Simulation summary

Crystal, Space group, Case, Theory, Remark, Result
LaFe₁₂B₆, R3̄m, -, r²SCAN+DMFT at 600 K with a fixed double counting, -, "smaller of the magnetic-ion shares of the valence and conduction band edge states in DMFT, taken as 0 when no gap exists or a wide band sets it 0.00 %; DMFT lasting moment m averaged over the Fe sites 0.66 Bohr magnetons"
Pt3AgP, C2/m, -, DFT-r2SCAN, -, average Bader volume of Pt 18.2 Å3; average Bader volume of Ag 17.6 Å3; average Bader volume of P 11.1 Å3
Ag9ZnIn2, P4/mmm, -, DFT-r2SCAN, -, average Bader volume of Ag 18.0 Å3; average Bader volume of Zn 14.0 Å3; average Bader volume of In 18.3 Å3
Sc₂RuZn, P4/mmm, -, DFT-r2SCAN, -, Ru quadrupolar coupling constant C_Q (absolute value) 65.5 MHz; highest ν_NQR(Ru) 19.7 MHz; electric field gradient (EFG) V_zz at zinc nuclei -0.51 ×10²¹ V/m²; asymmetry parameter of the electric field gradient at Zn 0.00; Zn quadrupolar coupling constant C_Q (absolute value) 1.50 MHz; highest ν_NQR(Zn) 0.450 MHz
"a-Ni–Cu–Si (75 at.% Ni, 17 at.% Cu and 8 at.% Si)", -, -, DFT-r2SCAN, a learned potential made the glass; some cells are partly ordered, phonon heat capacity C_v(100 K) in the harmonic approximation 0.236 J g⁻¹ K⁻¹; phonon heat capacity C_v(150 K) in the harmonic approximation 0.319 J g⁻¹ K⁻¹; phonon heat capacity C_v(200 K) in the harmonic approximation 0.362 J g⁻¹ K⁻¹; phonon heat capacity C_v(250 K) in the harmonic approximation 0.386 J g⁻¹ K⁻¹; phonon heat capacity C_v(300 K) in the harmonic approximation 0.400 J g⁻¹ K⁻¹; phonon heat capacity C_v(400 K) in the harmonic approximation 0.416 J g⁻¹ K⁻¹
CrHBr₄, C2/c, -, r²SCAN+U+rVV10, -, E_above_hull 59 meV atom⁻¹; crystallographic density D_x 3.68 g cm⁻³
Nb₄WCr₃N₄, Amm2, uniaxially strained by -0.5% along [100], DFT-PBEsol, -, DOS near E_F (about ±0.4 eV) 0.373 states/eV per atom; E_strained − E_unstrained 0.440 meV atom⁻¹; uniaxial normal stress (compression negative) -2.311 GPa
TaNb₁₄Sn, P4/mmm, "neutral V_Nb center (site 2 of 5), 32-atom simulation cell, with respect to the elemental phases", DFT-HSE06, doubtful: it includes the strain energy of another functional's geometry, formation energy E_f 2.40 eV